DFT results

Q: What does PBEsol+DMFT at 600 K give for MnSbF₈ (C2) (double counting: following, kelvin: 600)?
A: The relative DMFT spectral weight of the magnetic ions at the poorer gap edge (taken as 0 for no gap or a gap set by a wide band) is 50 %.

Q: What does PBEsol+DMFT at 600 K with J = 0.4 eV and a fixed double counting give for Co3FeSe8 (R-3) (j: 0.4, double counting: fixed, kelvin: 600)?
A: The relative DMFT spectral weight of the magnetic ions at the poorer gap edge (taken as 0 for no gap or a gap set by a wide band) is 0.0 %.

Q: What does PBEsol+DMFT at 600 K give for rocksalt MnO (double counting: following, kelvin: 600)?
A: The relative DMFT spectral weight of the magnetic ions at the poorer gap edge (taken as 0 for no gap or a gap set by a wide band) is 0.0 % and the mean persistent Mn moment (DMFT) is 4.8 μB.

Q: What does PBEsol+DMFT at 600 K give for NaVWCl6 (P312) (double counting: following, kelvin: 600)?
A: The relative DMFT spectral weight of the magnetic ions at the poorer gap edge (taken as 0 for no gap or a gap set by a wide band) is 0.0 %.

Task: estimate the PBEsol+DMFT at 600 K with a fixed double counting result for gamma′-TaCo₃ (double counting: fixed, kelvin: 600).
Answer: relative DMFT spectral weight of the magnetic ions at the poorer gap edge (taken as 0 for no gap or a gap set by a wide band) 0.0 %

Task: estimate the PBEsol+DMFT at 600 K result for BaSr₃Mn₄O₁₂ (P6̄m2).
Answer: relative DMFT spectral weight of the magnetic ions at the poorer gap edge (taken as 0 for no gap or a gap set by a wide band) 61 % and mean persistent Mn moment (DMFT) 2.9 μB

Q: What does PBEsol+DMFT at 600 K give for AgBiCr₂O₆ (R3) (double counting: following, kelvin: 600)?
A: The relative DMFT spectral weight of the magnetic ions at the poorer gap edge (taken as 0 for no gap or a gap set by a wide band) is 0.0 %.

Task: estimate the PBEsol+DMFT at 600 K with a fixed double counting result for orthorhombic Ni₃Sb.
Answer: relative DMFT spectral weight of the magnetic ions at the poorer gap edge (taken as 0 for no gap or a gap set by a wide band) 0.0 %

Task: estimate the PBEsol+DMFT at 600 K result for CrCO₃ (C2/c) (double counting: following, kelvin: 600).
Answer: relative DMFT spectral weight of the magnetic ions at the poorer gap edge (taken as 0 for no gap or a gap set by a wide band) 68 % and mean persistent Cr moment (DMFT) 3.9 μB

Q: What does PBEsol+DMFT at 600 K give for Cu2ZnO4 (Fd-3m) (double counting: following, kelvin: 600)?
A: The relative DMFT spectral weight of the magnetic ions at the poorer gap edge (taken as 0 for no gap or a gap set by a wide band) is 36 %.

Q: What does PBEsol+DMFT at 600 K with a fixed double counting give for CsCl-type TiFe (double counting: fixed, kelvin: 600)?
A: The relative DMFT spectral weight of the magnetic ions at the poorer gap edge (taken as 0 for no gap or a gap set by a wide band) is 0.0 %.

Q: What does PBEsol+DMFT at 600 K with a fixed double counting give for HfTaFe₄ (F4̄3m) (double counting: fixed, kelvin: 600)?
A: The relative DMFT spectral weight of the magnetic ions at the poorer gap edge (taken as 0 for no gap or a gap set by a wide band) is 0.0 %.

Q: What does PBEsol+DMFT at 600 K with a fixed double counting give for ZrMn₆Sn₆ (P6/mmm) (double counting: fixed, kelvin: 600)?
A: The relative DMFT spectral weight of the magnetic ions at the poorer gap edge (taken as 0 for no gap or a gap set by a wide band) is 0.0 %.

Task: estimate the PBEsol+DMFT at 1200 K with U = 7 eV, no U on the anions and a fixed double counting result for NiO (Fm3̄m) (u: 7.0, double counting: fixed, kelvin: 1200).
Answer: relative DMFT spectral weight of the magnetic ions at the poorer gap edge (taken as 0 for no gap or a gap set by a wide band) 46 %

Task: estimate the PBEsol+DMFT at 600 K with a fixed double counting result for YMn₆GaGe₅ (P6̄m2) (double counting: fixed, kelvin: 600).
Answer: relative DMFT spectral weight of the magnetic ions at the poorer gap edge (taken as 0 for no gap or a gap set by a wide band) 0.0 %

Task: estimate the PBEsol+DMFT at 600 K with a fixed double counting result for LuCo₄Cd (F4̄3m) (double counting: fixed, kelvin: 600).
Answer: relative DMFT spectral weight of the magnetic ions at the poorer gap edge (taken as 0 for no gap or a gap set by a wide band) 0.0 %

Task: estimate the PBEsol+DMFT at 600 K with a fixed double counting result for NiAs-type NiBi (P63/mmc) (double counting: fixed, kelvin: 600).
Answer: relative DMFT spectral weight of the magnetic ions at the poorer gap edge (taken as 0 for no gap or a gap set by a wide band) 0.0 %

Task: estimate the PBEsol+DMFT at 600 K with a fixed double counting result for FeNiP (Pnma) (double counting: fixed, kelvin: 600).
Answer: relative DMFT spectral weight of the magnetic ions at the poorer gap edge (taken as 0 for no gap or a gap set by a wide band) 0.0 %

Q: What does PBEsol+DMFT at 600 K with a fixed double counting give for Ca₂Mn₂NiAs₃ (P6₃/mmc) (double counting: fixed, kelvin: 600)?
A: The relative DMFT spectral weight of the magnetic ions at the poorer gap edge (taken as 0 for no gap or a gap set by a wide band) is 0.0 %.

Task: estimate the PBEsol+DMFT at 600 K result for CoCl (P6₃/mmc) (double counting: following, kelvin: 600).
Answer: relative DMFT spectral weight of the magnetic ions at the poorer gap edge (taken as 0 for no gap or a gap set by a wide band) 0.0 %

Task: estimate the PBEsol+DMFT at 600 K with a fixed double counting result for V2Sb (I4/mmm) (double counting: fixed, kelvin: 600).
Answer: relative DMFT spectral weight of the magnetic ions at the poorer gap edge (taken as 0 for no gap or a gap set by a wide band) 0.0 %

Q: What does PBEsol+DMFT at 600 K with a fixed double counting give for CaNi₅ (P6/mmm) (double counting: fixed, kelvin: 600)?
A: The relative DMFT spectral weight of the magnetic ions at the poorer gap edge (taken as 0 for no gap or a gap set by a wide band) is 0.0 %.

Q: What does PBEsol+DMFT at 600 K give for La₂Mn₂O₅ (Cmcm) (double counting: following, kelvin: 600)?
A: The relative DMFT spectral weight of the magnetic ions at the poorer gap edge (taken as 0 for no gap or a gap set by a wide band) is 3 % and the mean persistent Mn moment (DMFT) is 4.8 μB.

Q: What does PBEsol+DMFT at 600 K with a fixed double counting give for TaMnB₃ (Cmcm) (double counting: fixed, kelvin: 600)?
A: The relative DMFT spectral weight of the magnetic ions at the poorer gap edge (taken as 0 for no gap or a gap set by a wide band) is 0.0 %.

Task: estimate the PBEsol+DMFT at 600 K result for YFe4Pt2 (P42/mnm) (double counting: following, kelvin: 600).
Answer: relative DMFT spectral weight of the magnetic ions at the poorer gap edge (taken as 0 for no gap or a gap set by a wide band) 0.0 %

Task: estimate the PBEsol+DMFT at 600 K with a fixed double counting result for Ca2MnGe2 (Cmcm) (double counting: fixed, kelvin: 600).
Answer: relative DMFT spectral weight of the magnetic ions at the poorer gap edge (taken as 0 for no gap or a gap set by a wide band) 0.0 %

Task: estimate the PBEsol+DMFT at 600 K with a fixed double counting result for BaTiFeAs2 (I-4m2) (double counting: fixed, kelvin: 600).
Answer: relative DMFT spectral weight of the magnetic ions at the poorer gap edge (taken as 0 for no gap or a gap set by a wide band) 0.0 %

Q: What does PBEsol+DMFT at 600 K give for AgFe₂O₄ (P1̄) (double counting: following, kelvin: 600)?
A: The relative DMFT spectral weight of the magnetic ions at the poorer gap edge (taken as 0 for no gap or a gap set by a wide band) is 19 %.

Task: estimate the PBEsol+DMFT at 600 K with a fixed double counting result for YMgCo₄ (F4̄3m) (double counting: fixed, kelvin: 600).
Answer: relative DMFT spectral weight of the magnetic ions at the poorer gap edge (taken as 0 for no gap or a gap set by a wide band) 0.0 %

Q: What does PBEsol+DMFT at 600 K with J = 0.65 eV give for infinite-layer SrFeO₂ (P4/mmm) (j: 0.65, double counting: following, kelvin: 600)?
A: The relative DMFT spectral weight of the magnetic ions at the poorer gap edge (taken as 0 for no gap or a gap set by a wide band) is 60 %.

Q: What does PBEsol+DMFT at 600 K give for Mn₂GeO₄ (Pnma) (double counting: following, kelvin: 600)?
A: The relative DMFT spectral weight of the magnetic ions at the poorer gap edge (taken as 0 for no gap or a gap set by a wide band) is 0.0 %.

Q: What does PBEsol+DMFT at 600 K with U = 7.3 eV give for layered perovskite Sr₂VO₄ (u: 7.3, double counting: following, kelvin: 600)?
A: The relative DMFT spectral weight of the magnetic ions at the poorer gap edge (taken as 0 for no gap or a gap set by a wide band) is 0.0 %.